formula & space group & case & method & remark & result \\
\hline
KP (potassium monophosphide) & P2$_{1}$2$_{1}$2$_{1}$ & hole carriers & HSE06 with spin–orbit coupling & - & peak thermoelectric power factor per relaxation time at 300 K 8.0 ×10¹⁰ W/(m K² s); peak thermoelectric power factor per relaxation time at 600 K 24 ×10¹⁰ W/(m K² s); peak thermoelectric power factor per relaxation time at 900 K 44 ×10¹⁰ W/(m K² s) \\
Cu$_{2}$ZnSiSe$_{2}$S$_{2}$ & Fmm2 & conduction electrons & r2SCAN with spin–orbit coupling & - & max. power factor/τ (Seebeck magnitude ≥ 100 μV/K, T = 300 K) 1.7 ×10¹⁰ W/(m K² s); max. power factor/τ (Seebeck magnitude ≥ 100 μV/K, T = 600 K) 7.5 ×10¹⁰ W/(m K² s) \\
Tl$_{2}$Hg$_{2}$PdCl$_{8}$ & C2/m & hole carriers & HSE06 with spin–orbit coupling & - & peak thermoelectric power factor per relaxation time at 300 K 12 ×10¹⁰ W/(m K² s); peak thermoelectric power factor per relaxation time at 600 K 18 ×10¹⁰ W/(m K² s); peak thermoelectric power factor per relaxation time at 900 K 19 ×10¹⁰ W/(m K² s) \\
orthorhombic silicon diarsenide & - & hole carriers & r2SCAN with spin–orbit coupling & The undoped crystal's own electrons and holes change the coefficient by 10 μV/K or more up to 10¹⁸ per cm³ at 900 K, and the second set's often at heavier doping and lower temperature too. Those values hang on the gap, and on giving electrons and holes the same relaxation time. r2SCAN usually makes a gap too narrow. HSE06 gives these bands a gap of 1.50 eV & max. power factor/τ (Seebeck magnitude ≥ 100 μV/K, T = 300 K) 4.3 ×10¹⁰ W/(m K² s) \\
BaMoO4 & I41/amd & holes & HSE06 with spin–orbit coupling & - & peak thermoelectric power factor per relaxation time at 300 K 25 ×10¹⁰ W/(m K² s); peak thermoelectric power factor per relaxation time at 600 K 34 ×10¹⁰ W/(m K² s); peak thermoelectric power factor per relaxation time at 900 K 34 ×10¹⁰ W/(m K² s) \\
MgGe$_{2}$O$_{5}$ & P-1 & conduction electrons & HSE06 with spin–orbit coupling & - & peak thermoelectric power factor per relaxation time at 300 K 2.4 ×10¹⁰ W/(m K² s); peak thermoelectric power factor per relaxation time at 600 K 6.7 ×10¹⁰ W/(m K² s); peak thermoelectric power factor per relaxation time at 900 K 12 ×10¹⁰ W/(m K² s) \\
InAl$_{3}$(BO$_{3}$)$_{4}$ & R32 & hole carriers & r2SCAN with spin–orbit coupling & The holes are so heavy that they may hop rather than move in bands, which the calculation assumes & peak thermoelectric power factor per relaxation time at 300 K 12 ×10¹⁰ W/(m K² s); peak thermoelectric power factor per relaxation time at 600 K 10 ×10¹⁰ W/(m K² s); peak thermoelectric power factor per relaxation time at 900 K 12 ×10¹⁰ W/(m K² s) \\
BaCaAs2 & P-62m & electrons & HSE06 with spin–orbit coupling & - & peak thermoelectric power factor per relaxation time at 300 K 25 ×10¹⁰ W/(m K² s); peak thermoelectric power factor per relaxation time at 600 K 46 ×10¹⁰ W/(m K² s); peak thermoelectric power factor per relaxation time at 900 K 60 ×10¹⁰ W/(m K² s) \\